Compound, Space group, Functional, Maximum ρλ over the transport axes [×10⁻¹⁶ Ω m²]
Zr3NiPt2ZnAl2, Amm2, r2SCAN, 83.3
Sc5InGe2, "I4/mcm, #140", r2SCAN, 50.1